| Compound | Space group | Functional | Result |
|---|---|---|---|
| perovskite SrMoO3 | Pm-3m | DFT (PBE) | unit cell volume 63.78 Å³; number of formula units Z 1; volume per atom 12.76 Å³ |
| K2CuAuBr6 | I4/mmm | PET-MAD-S 1.6 (machine-learned potential) | unit cell volume (20 atoms) 612.8 Å³; volume per atom 30.64 Å³ |
| K3MnPu2S6 | C2/m | r2SCAN+rVV10 | unit cell volume 600.7 Å³; number of atoms in the cell 24 |
| InBSb2 | R3m | DFT (PBE) | unit cell volume (hexagonal axes) 325.3 Å³; number of formula units Z 3; volume per atom 27.10 Å³ |